First-principles data

Compound  Space group  Theory  O adsorption energy with the functional used in this calculation [eV]
La3Sb2S(010) slab  Fddd, orthorhombic  r2SCAN+rVV10  -1.64